Calculated properties

1. RhNiSb2Te2 (Pm): DFT-r2SCAN ρ 8.05 g/cm3, atomisation energy per atom 3.65 eV atom⁻¹, DOS at the Fermi level 0.428 per eV per atom
2. AlTlI4 (P21): DFT-PBE ρ 3.87 g/cm3, energy relative to competing phases -53 meV/atom, atomisation energy per atom 2.51 eV atom⁻¹